Mg7In2 (space group P-31m, trigonal) | DFT-r2SCAN | convex hull distance ΔE_hull 49 meV per atom | E_coh per atom 1.91 eV/atom | D(EF) 0.33 per eV per atom | Sommerfeld constant without mass enhancement 7.11 mJ/(mol K²) | density 3.23 g/cm^3
La2Cu7In3 (space group P2/m, monoclinic) | DFT-r2SCAN | convex hull distance ΔE_hull 44 meV per atom | E_coh per atom 3.79 eV/atom | D(EF) 0.48 per eV per atom | Sommerfeld constant without mass enhancement 13.6 mJ/(mol K²) | density 8.06 g/cm^3
YSc4Ni5 (space group P4/mmm) | DFT-r2SCAN | convex hull distance ΔE_hull 19 meV per atom | E_coh per atom 4.78 eV/atom | D(EF) 0.58 per eV per atom | Sommerfeld constant without mass enhancement 13.6 mJ/(mol K²) | density 5.75 g/cm^3
La4SbAs3 (space group Pmmm, orthorhombic) | r²SCAN+rVV10 | convex hull distance ΔE_hull 25 meV per atom | E_coh per atom 5.34 eV/atom | D(EF) 0.04 per eV per atom | Sommerfeld constant without mass enhancement 0.72 mJ/(mol K²) | density 6.08 g/cm^3 | energy of formation including the spin-orbit interaction -1.735 eV/atom
Nb5Ga2Ge (space group I4/mcm) | DFT-r2SCAN | convex hull distance ΔE_hull 0.0 meV per atom | E_coh per atom 5.69 eV/atom | D(EF) 0.43 per eV per atom | Sommerfeld constant without mass enhancement 8.16 mJ/(mol K²) | density 8.34 g/cm^3
Sr2MgZn3Ga4 (space group P-4m2) | DFT-r2SCAN | convex hull distance ΔE_hull 39 meV per atom | E_coh per atom 2.49 eV/atom | D(EF) 0.40 per eV per atom | Sommerfeld constant without mass enhancement 9.5 mJ/(mol K²) | density 5.33 g/cm^3
Mg(BF4)3 (space group P63/m, hexagonal) | r²SCAN+rVV10 | convex hull distance ΔE_hull 69 meV per atom | E_coh per atom 4.93 eV/atom | D(EF) 0.30 per eV per atom | Sommerfeld constant without mass enhancement 11.4 mJ/(mol K²) | density 2.60 g/cm^3
Rh5Pt7 (space group P-1) | DFT-r2SCAN | convex hull distance ΔE_hull 6 meV per atom | E_coh per atom 5.60 eV/atom | D(EF) 1.46 per eV per atom | Sommerfeld constant without mass enhancement 41.2 mJ/(mol K²) | density 17.67 g/cm^3 | energy of formation including the spin-orbit interaction -0.024 eV/atom
CaZrRh2 (space group P4/mmm, tetragonal) | DFT-r2SCAN | convex hull distance ΔE_hull 0.0 meV per atom | E_coh per atom 5.39 eV/atom | D(EF) 0.38 per eV per atom | Sommerfeld constant without mass enhancement 3.56 mJ/(mol K²) | density 7.42 g/cm^3
SrCaMg2 (space group Fm-3m, cubic) | DFT-r2SCAN | convex hull distance ΔE_hull 43 meV per atom | E_coh per atom 1.88 eV/atom | D(EF) 0.89 per eV per atom | Sommerfeld constant without mass enhancement 8.36 mJ/(mol K²) | density 2.15 g/cm^3
Sc2RhAu (space group P4/mmm, tetragonal) | DFT-r2SCAN | convex hull distance ΔE_hull 63 meV per atom | E_coh per atom 5.13 eV/atom | D(EF) 0.57 per eV per atom | Sommerfeld constant without mass enhancement 5.40 mJ/(mol K²) | density 8.99 g/cm^3 | energy of formation including the spin-orbit interaction -0.924 eV/atom
Y3SeS2 (space group P-3m1, trigonal) | DFT-r2SCAN | convex hull distance ΔE_hull 13 meV per atom | E_coh per atom 5.64 eV/atom | D(EF) 0.48 per eV per atom | Sommerfeld constant without mass enhancement 6.72 mJ/(mol K²) | density 5.15 g/cm^3